a-(HfO2)0.636(ZrO2)0.338(La2O3)0.026
functional: r2SCAN+rVV10
remark: a learned potential made the glass; this method failed its lab check; its conductivities tend to be low
AF thermal conductivity at 100 K: 0.430 W/(m K)
AF thermal conductivity at 150 K: 0.602 W/(m K)
AF thermal conductivity at 200 K: 0.732 W/(m K)
AF thermal conductivity at 250 K: 0.825 W/(m K)
AF thermal conductivity at 400 K: 0.973 W/(m K)
AF thermal conductivity at 500 K: 1.02 W/(m K)

a-(La2O3)0.328(Al2O3)0.311(GeO2)0.361
functional: r2SCAN+rVV10
remark: a learned potential made the glass; this method failed its lab check; its conductivities tend to be low
AF thermal conductivity at 100 K: 0.369 W/(m K)
AF thermal conductivity at 150 K: 0.499 W/(m K)
AF thermal conductivity at 200 K: 0.589 W/(m K)
AF thermal conductivity at 250 K: 0.652 W/(m K)
AF thermal conductivity at 400 K: 0.754 W/(m K)
AF thermal conductivity at 500 K: 0.787 W/(m K)

a-Ge36Si17As16Te31 (at.%)
functional: r2SCAN+rVV10
remark: a learned potential made the glass; this method failed its lab check; its conductivities tend to be low
AF thermal conductivity at 600 K: 0.179 W/(m K)

a-ZnO–In2O3–SnO2 (65.5 mol% ZnO, 13 mol% In2O3, 21.5 mol% SnO2)
functional: r2SCAN+rVV10
remark: a learned potential made the glass; this method failed its lab check; its conductivities tend to be low
AF thermal conductivity at 600 K: 0.893 W/(m K)